DFT results

According to PBEsol, Ca₂NH (calcium nitride hydride) in R3m has a unit-cell volume (hexagonal axes) of 190.5 Å³, a number of atoms in the cell of 12 and a volume per atom of 15.87 Å³.
At the PBE+U level, the copper cobalt molybdenum oxide Cu₂Co₃MoO₈ in R3̄m shows a unit cell volume (hexagonal axes) of 464.9 Å³ and a number of formula units Z of 3.
At the PBEsol level, 2H-AuAlO₂ in P6₃/mmc shows a unit cell volume (8 atoms) of 88.54 Å³.
According to r2SCAN+U, Sr2FeUO6 in P21/c has a volume of the conventional unit cell of 280.8 Å³ and a number of atoms in the cell of 20.
At the PBEsol level, Ca₄Bi₄O₈I₃Br in Cm shows a unit cell volume of 826.8 Å³, a number of formula units Z of 2 and a volume per atom of 20.67 Å³.
According to r²SCAN, BaRh₂GeSi in I4mm has a unit-cell volume (Z = 2) of 210.0 Å³.
According to r²SCAN, the cesium iridium oxide Cs₃IrO₂ in P4₂/mnm has a cell volume of 351.6 Å³ and a number of atoms in the cell of 12.
According to PBEsol, K2UO4 in Cmmm has a cell volume V of 294.0 Å³ and a number of atoms in the cell of 14.
According to r²SCAN, the lanthanum ruthenium aluminum oxide La₂RuAlO₆ in I4/m has a cell volume (20 atoms) of 233.6 Å³.
At the r2SCAN+rVV10 level, Zn₅S₂SeTe₂ in C2/m shows a cell volume V of 393.4 Å³ and a number of formula units Z of 2.
At the MACE-MPA-0 (machine-learned potential) level, ordered RuIn₀.₂Al₀.₈ in P4/mmm shows a volume of the unit cell (10 atoms) of 142.7 Å³.
At the HSE06 level, the strontium tin oxide SrSn₄O₉ in P321 shows a volume of the unit cell (Z = 3) of 653.5 Å³.